Simulation summary

Compound & Space group & System & Theory & Remark & Result & experiment \\
\hline
Mg$_{2}$O$_{3}$Zn & Immm & - & DD-r2SCANH with spin-orbit coupling & - & calculated band gap 6.34 eV & - \\
AlNbRu$_{2}$ & Fm-3m & - & r2SCAN+rVV10 & - & shear modulus 138 GPa; Young's modulus 350 GPa & - \\
cubic Br$_{6}$Rb$_{2}$Sn & - & conduction-band electrons & HSE06 with spin–orbit coupling & - & highest power factor over relaxation time (300 K) 2.3 ×10¹⁰ W/(m K² s); highest power factor over relaxation time (600 K) 6.3 ×10¹⁰ W/(m K² s); highest power factor over relaxation time (900 K) 11 ×10¹⁰ W/(m K² s) & - \\
CuFe$_{8}$Mn$_{3}$O$_{16}$ & R3m & - & r2SCAN+U & - & electrons per atom (filled shells, O 2p) 5.2; band centre from the Fermi level (filled shells, O 2p) -3.86 eV & - \\
Au$_{2}$GaPd$_{5}$ & I4/mmm & - & r2SCAN meta-GGA & - & formation energy -0.29 eV per atom & - \\
La$_{2}$LuMg$_{3}$N$_{3}$O$_{3}$ & C2/m & - & SevenNet-0 (machine-learned potential) & - & formation energy -1.97 eV per atom & - \\
In$_{3}$La$_{2}$Sn & Pmm2 & - & r2SCAN meta-GGA & - & interband ε2 (0.5 eV) 12; interband ε2 (0.75 eV) 13; interband ε2 (1 eV) 25; interband ε2 (1.25 eV) 36; interband ε2 (1.5 eV) 33; interband ε2 (2 eV) 14 & - \\
trigonal Cl$_{9}$Cs$_{3}$Sb$_{2}$ & P-3m1 & - & r2SCAN+rVV10 & - & formation energy -1.72 eV per atom & - \\
film of WNi$_{4}$ on ZnS(110) & - & - & r2SCAN with HSE06 band edges & this method failed its lab check & electron barrier 1.35 eV; hole barrier 2.01 eV & - \\
α-Al$_{2}$O$_{3}$ & - & Na in an interstitial position ($\mathrm{Na_{i}}$), growth conditions most conducive to defect formation & r2SCAN with HSE06 band edges & further charges may be stable & formation energy with Fermi level at valence band top (charge +1) -0.47 eV & - \\
tetragonal SrSnO3 & I4/mcm & Sn 3d5/2 core level & HSE06 hybrid DFT & - & binding energy from the valence band top 480.78 eV & - \\
ZnH$_{2}$C$_{4}$O$_{4}$ & C2/c & Au-for-Zn substitution (AuZn) & r2SCAN, against HSE06's band edges & - & defect's donor level, below the conduction-band bottom 3.48 eV; defect's acceptor level, above the valence-band top 2.63 eV; defect's deepest level, from the nearer band edge 2.06 eV; peak of the defect's emission 1.64 eV; defect's classical barrier to capture 0.67 eV & - \\
orthorhombic HNaO & - & - & r2SCAN+rVV10 shifted to the HSE06 gap & - & onset of direct absorption at 1 per μm 4.94 eV; calculated onset above band gap 0.03 eV; onset of direct absorption at 10 per μm 5.74 eV; direct absorption at 589 nm 0.00 per μm; efficiency of an ideal solar cell 0.5 μm thick by direct absorption 0.0 % & - \\
LiNbO3-type MgO$_{3}$Ti & - & - & HSE06 hybrid DFT & - & onset of strong absorption (10 per μm) 5.325 eV; reflectance at 589 nm 12.15 %; refractive index at 589 nm 2.070; extinction coefficient at 589 nm 0.000; refractive index at 193 nm 2.713; extinction coefficient at 193 nm 1.388 & MgO3Ti (geikielite (hexagonal), R-3): refractive index = 2.19 (mean index) \\
Ac$_{3}$CeO$_{8}$Rb$_{4}$ & R-3m & - & r2SCAN+U & - & electron mass (in the ab plane) 0.48 m_e; electron mass (along c) 0.53 m_e & - \\
Cl$_{3}$RbSr & Pnma & holes & HSE06 with spin–orbit coupling & The holes are so heavy that they may hop rather than move in bands, which the calculation assumes & Seebeck coefficient at 300 K (doping 1e+18 per cm³) 704 μV/K; Seebeck coefficient at 300 K (doping 1e+19 per cm³) 506 μV/K; Seebeck coefficient at 300 K (doping 1e+20 per cm³) 312 μV/K; Seebeck coefficient at 300 K (doping 1e+21 per cm³) 144 μV/K & - \\
Ba$_{2}$Mg$_{3}$Si$_{4}$ & C2/m & - & r2SCAN meta-GGA & - & density 3.50 g/cm³; energy above competing phases -3 meV/atom; cohesive energy 3.51 eV/atom; states at Fermi level 0.17 per eV per atom & - \\
As$_{2}$HgO$_{6}$ & P-31m & holes & HSE06 with spin–orbit coupling & - & Seebeck coefficient at 900 K (doping 1e+18 per cm³) 825 μV/K; Seebeck coefficient at 900 K (doping 1e+19 per cm³) 627 μV/K; Seebeck coefficient at 900 K (doping 1e+20 per cm³) 428 μV/K; Seebeck coefficient at 900 K (doping 1e+21 per cm³) 229 μV/K & - \\
Cl$_{18}$GdTa$_{6}$ & R-3 & - & r2SCAN+rVV10 & - & electron mass (in the ab plane) 42 m_e; electron mass (along c) 13 m_e & - \\
Mo$_{x}$W$_{1-x}$Te$_{2}$ (x = 0.75)/HfSe$_{2}$ van der Waals heterostructure & - & - & r2SCAN+rVV10 with HSE06 band edges & this method failed a lab check: barrier for holes & hole barrier from the lower sheet into the upper -0.797 eV & - \\
C8H4Cl2N2S2 & P-1 & - & r2SCAN+rVV10 & - & nearest neighbours (C–H) 1.09 Å; nearest neighbours (C–N) 1.16 Å; nearest neighbours (C–C) 1.36 Å; nearest neighbours (N–S) 1.62 Å; nearest neighbours (C–Cl) 1.70 Å; nearest neighbours (C–S) 1.70 Å & - \\
AgClF2 & P-1 & - & r2SCAN+rVV10 & - & distance to the next valence band of its spin 0.02 eV & - \\
InMg$_{2}$Zr & C2/m & - & r2SCAN+SOC & - & density of states within about 0.4 eV of the Fermi level 0.441 states/eV per atom & - \\
Cu4TeSeS6 & P1 & - & DFT (PBEsol) & doubtful: it relaxed to a cell whose proportions differ from the given one's by over 8% & formation energy -0.10 eV per atom & - \\
AsB$_{2}$Ti$_{5}$ & I4/mcm & - & r2SCAN meta-GGA & - & nearest neighbours (B–B) 1.89 Å; nearest neighbours (Ti–B) 2.34 Å; nearest neighbours (Ti–As) 2.63 Å & - \\
MnSO$_{3}$·3H$_{2}$O & P2$_{1}$/c & - & r2SCAN+U+rVV10 & - & field gradient Vzz (Mn) -2.33 ×10²¹ V/m²; field gradient's asymmetry (Mn) 0.47; quadrupole coupling size (Mn) 18.6 MHz; highest NQR line (Mn) 5.36 MHz; field gradient Vzz (S) -20.8 ×10²¹ V/m²; field gradient's asymmetry (S) 0.04 & - \\
Hf$_{4}$SSe$_{9}$Ta & P1 & neutral vacant Se site (VSe) (site 8 of 9), supercell size: 30 atoms & HSE06+D3(BJ) & - & density of states within about 0.4 eV of the Fermi level 0.069 states/eV per atom & - \\
BaC$_{2}$N$_{4}$Zn & Pbca & - & r2SCAN meta-GGA & - & gap slope with pressure 56.4 meV/GPa; calculated gap slope with log volume -2.55 eV; calculated least direct gap slope with log volume -2.70 eV; hydrostatic bulk modulus 45.2 GPa & - \\
La5Pd5Au2 & C2/m & - & r2SCAN meta-GGA & - & electrons per atom (filled shells, La 5d) 2.0; band centre from the Fermi level (filled shells, La 5d) -2.35 eV; electrons per atom (filled shells, La 4f) 0.2; band centre from the Fermi level (filled shells, La 4f) -2.35 eV; electrons per atom (filled shells, Pd 4d) 9.3; band centre from the Fermi level (filled shells, Pd 4d) -3.13 eV & - \\
K$_{2}$O$_{19}$Si$_{8}$Zn$_{2}$ & C2 & - & r2SCAN meta-GGA & - & bulk modulus 50 GPa & - \\
Al$_{12}$KLi$_{2}$Pt$_{6}$ & R-3m & - & r2SCAN meta-GGA & - & mean surface energy of the equilibrium shape 0.36 J/m²; share of the equilibrium shape on its main form of face 80 %; flatness of the equilibrium shape 7.28; elongation of the equilibrium shape 1; sphericity of the equilibrium shape 0.51; formation energy of a 5 nm particle -0.795 eV per atom & - \\
CsCu$_{2}$P$_{2}$Rb$_{3}$ & Pm & - & r2SCAN+rVV10 & - & mean electron effective mass 0.44 electron masses & - \\